Calculated properties

Sr2ZrSnO6 (Pmm2, orthorhombic), at a pressure of 6 GPa; PBEsol (remark: doubtful); hole conductivity effective mass (directional harmonic mean): 1.264 m_e
zinc-blende InP (F-43m, cubic), at a pressure of 6 GPa; PBEsol; hole conductivity effective mass (directional harmonic mean): 0.158 m_e; G_VRH: 31.07 GPa; E_VRH: 83.92 GPa; second-order elastic constant C11: 118.8 GPa; second-order elastic constant C12: 80.85 GPa; vs measured: InP (F-43m) at ambient pressure: hole mass 0.4 m_e (averaged), shear modulus 34 GPa, Young's modulus 86 GPa, C12 57.6 GPa (single crystal, 298 K); InP (zincblende, F-43m) at ambient pressure: C11 101.1 GPa (300 K)
half-Heusler ScNiSb, at a pressure of 10 GPa; r2SCAN; hole conductivity effective mass (directional harmonic mean): 0.342 m_e
GaBP2 (P3m1, trigonal); r2SCAN; hole conductivity effective mass (directional harmonic mean): 0.319 m_e; G_VRH: 84.27 GPa; E_VRH: 201.6 GPa; second-order elastic constant C11: 220.1 GPa; second-order elastic constant C12: 49.57 GPa
antifluorite Li2Te (Fm-3m, cubic), uniaxial strain ε = -1.2% along [111]; GLLB-SC; hole conductivity effective mass (directional harmonic mean): 0.522 m_e
stishovite (SiO2) (P4_2/mnm, tetragonal), uniaxial strain ε = -1.2% along [110]; PBEsol; hole conductivity effective mass (directional harmonic mean): 1.198 m_e; E_strain: 2.259 meV atom⁻¹; σ (uniaxial, tension positive): -7.216 GPa
β-GaS, freestanding sheet, number of layers: 3; LDA; hole conductivity effective mass (directional harmonic mean): 4.761 m_e
ordered In0.5Al0.5N (P-6m2, hexagonal); SCAN; hole conductivity effective mass (directional harmonic mean): 0.594 m_e
RbLuS2 (R-3m), on the lattice of KLuS2; PBEsol; hole conductivity effective mass (directional harmonic mean): 0.456 m_e
zinc-blende AlP (F-43m, cubic), +2% [001] uniaxial strain, lateral dimensions fixed; PBEsol; hole conductivity effective mass (directional harmonic mean): 0.339 m_e; E_strain: 3.148 meV atom⁻¹; σ (uniaxial, tension positive): 2.527 GPa
AlBN2 (P3m1, trigonal), uniaxial strain ε = -2.25% along [1-100]; PBEsol; hole conductivity effective mass (directional harmonic mean): 0.853 m_e; G_VRH: 146.7 GPa; E_VRH: 370.9 GPa; E_strain: 5.093 meV atom⁻¹; σ (uniaxial, tension positive): -8.932 GPa
Hf2SnS5Se, freestanding sheet; WC; hole conductivity effective mass (directional harmonic mean): 0.266 m_e